{"compound": "CaMgTi2O6", "space_group": "R3, rhombohedral", "method": "DFT-r2SCAN", "computed band gap [eV]": 4.00}